| formula | symmetry | system | method | remark | result |
|---|---|---|---|---|---|
| Al$_2$ZnTe$_4$ | No. 82 | Nd atom occupying a Zn lattice site (NdZn) | r2SCAN+rVV10 with HSE06 band edges | - | ZPL position for hole capture by a center of charge 0 1.76 eV; Franck–Condon relaxation energy on hole trapping by the 0 charge state 0.40 eV; ⟨ħω⟩ (h⁺ capture, initial q = 0) 22 meV; classical NMP hole-capture barrier (initial charge state 0) 1.14 eV; emission peak energy for radiative hole capture in charge state 0 1.36 eV; 300 K emission peak width (FWHM) for capture of a VBM hole by the 0 charge state 0.35 eV |
| Hf2TiS6 | C2/m | V on Hf's site | r2SCAN+rVV10 with HSE06 band edges | - | ZPL (e⁻ capture at q = 0) 0.75 eV; classical barrier height E$_b$ for radiationless electron capture at defect charge 0 0.01 eV |
| PrLiO$_2$ | No. 14 | Fe atom occupying a Li lattice site (FeLi) | r2SCAN with HSE06 band edges | further charges may be stable | ZPL (e⁻ capture at q = +2) 2.79 eV; reorganization energy for electron capture by the q = +2 defect 1.04 eV; mean phonon energy E$_{ph}$ for capture of an electron by the +2 charge state 59 meV; S (Huang–Rhys, lower bound) for e⁻ capture at q = +2 17.5; vertical emission energy for radiative electron capture by the +2 state 1.75 eV |
| ordered W$_{0.5}$Mo$_{0.5}$Se$_2$ | No. 187 | W vacancy (VW) | r2SCAN+rVV10 with HSE06 band edges | - | ZPL (e⁻ capture at q = 0) 0.84 eV; reorganization energy for electron capture by the q = 0 defect 0.06 eV; vertical emission energy for radiative electron capture by the 0 state 0.78 eV; full width at half maximum of the emission band at 300 K for electron capture at charge 0 0.14 eV |